compound	symmetry	functional	result
CdHg2STe2	P3m1	DFT-PBEsol	unit-cell volume (6 atoms) 187.8 Å³; volume per atom 31.30 Å³
LiMg2Zn	Fm-3m	WC	unit-cell volume 284.2 Å³; number of atoms in the cell 16; volume per atom 17.76 Å³
Pb(NH3)2Cl2	C2/m	r2SCAN+rVV10	unit-cell volume 334.0 Å³; number of formula units Z 2
IrPtAu2	P-6m2	DFT (r2SCAN)	unit-cell volume (4 atoms) 64.53 Å³
Ge3Se5	P-3m1	DFT (r2SCAN)	unit-cell volume 187.0 Å³; number of formula units Z 1
SnGeO4	Cmmm	SevenNet-l3i5 (machine-learned potential)	unit-cell volume (12 atoms) 133.8 Å³
ZrNbV4	F-43m	PET-OMat-S (machine-learned potential)	unit-cell volume 381.0 Å³; number of atoms in the cell 24
Au	I4/mmm	MACE-MPA-0 (machine-learned potential)	unit-cell volume 36.44 Å³; number of atoms in the cell 2; volume per atom 18.22 Å³
KNaAl2Ge2	P4mm	DFT (r2SCAN)	unit-cell volume 142.7 Å³; number of formula units Z 1
Co3ScO6	C2/m	DFT (r2SCAN)	unit-cell volume (20 atoms) 198.0 Å³
FePb	Cmmm	PET-OMat-S (machine-learned potential)	unit-cell volume 242.4 Å³; number of atoms in the cell 12
Ta5NbC3	P31m	PET-OMAD-S (machine-learned potential)	unit-cell volume (Z = 1) 122.7 Å³
Ta3Ir4Cu	Pmmm	HISS	unit-cell volume (8 atoms) 119.9 Å³
KCo2SbAs	I4mm	SevenNet-0 (machine-learned potential)	unit-cell volume (Z = 2) 216.6 Å³
ZnSc2Hf	P4/mmm	PET-MAD-S 1.6 (machine-learned potential)	unit-cell volume (Z = 1) 84.02 Å³
La6WO12	R-3	DFT-PBEsol	unit-cell volume (hexagonal axes) 892.1 Å³; number of formula units Z 3